DFT (r2SCAN) gives orthorhombic SrScAsO (Pmc2_1) a Sc–O nearest-neighbor distance of 2.00 Å, a Sr–O nearest-neighbor distance of 2.56 Å and a Sc–As nearest-neighbor distance of 2.62 Å. r²SCAN+rVV10 predicts that monoclinic K2PaF7 (C2/c) has a modulus of rigidity (G) of 16 GPa and a Young's modulus of 44 GPa. DD-RSH-CAM predicts that a La substitutional on Sr in tetragonal SrAu2O4 (I4_1/a) (remark: further charges may be stable) has a (1+/0) defect level above the top of the valence band of 3.34 eV and a (1+/0) defect level below the bottom of the conduction band of 0.87 eV. HSE06 + spin-orbit coupling gives holes in Pb4Zr3TiO12 (Cm) a thermopower S with 1e+18 carriers/cm³ at 900 K of 715 uV/K, a thermopower S with 1e+19 carriers/cm³ at 900 K of 517 uV/K, a thermopower S with 1e+20 carriers/cm³ at 900 K of 322 uV/K and a thermopower S with 1e+21 carriers/cm³ at 900 K of 144 uV/K.